Sr2AlNbO6 in Fm-3m, Li on Sr's site, in the growth that favours it most by r²SCAN with HSE06 band edges => formation energy for E_F in the middle of the band gap 0.70 eV
AuInSnSe3 in Cmcm by r²SCAN+rVV10 => V_zz(In) 8.02 ×10²¹ V/m², EFG asymmetry parameter η at the In site 0.17, In NQCC (absolute value) 150 MHz, highest In NQR frequency 24.9 MHz, V_zz(Sn) 18.2 ×10²¹ V/m², EFG asymmetry parameter η at the Sn site 0.46
Al6PtLa2Si4 in R-3m, (10-11)-oriented surface, slab thickness = 7.2 Å by mBEEF => workfunction 3.75 eV
ZnHfO3 in Pnma by MACE-MPA-0 (machine-learned potential) => mean atomic volume 11.6 Å^3/atom
KHfSe2F in P21/m by r²SCAN+rVV10 => E_above_hull 0.0 meV atom⁻¹, E_coh 5.03 eV/atom, calculated density 5.35 g/cc, formation energy with SOC -2.248 eV/atom
Al6Mn3VNb2 in Imm2 by HISS (remark: doubtful) => average electron effective mass 0.78 m0
rock-salt NaBr in Fm-3m, +2% uniaxial strain along [110] by GW (G0W0 from PBE) => calculated VBM–CBM gap 6.66 eV [experiment: unstrained NaBr (NaCl structure, Fm-3m): band gap 7.5 eV]
In2ZnTe2S2 in C2 by r²SCAN+rVV10 => E_above_hull 64 meV atom⁻¹, E_coh 3.19 eV/atom, calculated density 5.07 g/cc, formation energy with SOC -0.597 eV/atom